Formula  Space group  Functional  Heat capacity at constant pressure at 300 K by a learned potential [J/(mol K)]
Ca5 La4 Pd6  R3  PET-OMat, quasi-harmonic to first order, at constant pressure, on a structure that the potential relaxed and DFT didn't  374
LaMgAl2  Cmcm  a learned potential, quasi-harmonic to first order, at constant pressure, on a structure that the potential relaxed and DFT didn't  93.2
C1 Ga1 Nb1 Sc1  P63mc  PET-OMAD, quasi-harmonic to first order, at constant pressure (on a structure that the potential relaxed and DFT didn't)  84.0
Ga3 Tb2 Zn1  P3m1  a learned potential, quasi-harmonic to first order, at constant pressure, on a structure that the potential relaxed and DFT didn't  147.0
Ba5 Rh6 Sb6  Im-3m  a learned potential, quasi-harmonic to first order, at constant pressure, on a structure that the potential relaxed and DFT didn't  420
Co1 Cu1 Lu1 O6 Sm1  R3  a learned potential, quasi-harmonic to first order, at constant pressure, on a structure that the potential relaxed and DFT didn't  202
I12 Li2 Mn1 Zr2  P-31m  a learned potential, quasi-harmonic to first order, at constant pressure, on a structure that the potential relaxed and DFT didn't  430
MoNi2B  Cmcm  a learned potential, quasi-harmonic to first order, at constant pressure, on a structure that the potential relaxed and DFT didn't  85.6